{"compound": "AsSe2", "space_group": "C2", "system": "electrons", "method": "HSE06 with spin–orbit coupling", "Seebeck coefficient (1e+18 cm⁻³ doping, 600 K) [μV/K]": -653, "Seebeck coefficient (1e+19 cm⁻³ doping, 600 K) [μV/K]": -455, "Seebeck coefficient (1e+20 cm⁻³ doping, 600 K) [μV/K]": -261, "Seebeck coefficient (1e+21 cm⁻³ doping, 600 K) [μV/K]": -100}
{"compound": "rhombohedral Bi2MgSe4", "space_group": "R-3m, no. 166", "system": "hole carriers", "method": "HSE06 with spin–orbit coupling", "Seebeck coefficient (1e+18 cm⁻³ doping, 600 K) [μV/K]": 456, "Seebeck coefficient (1e+19 cm⁻³ doping, 600 K) [μV/K]": 284, "Seebeck coefficient (1e+20 cm⁻³ doping, 600 K) [μV/K]": 127}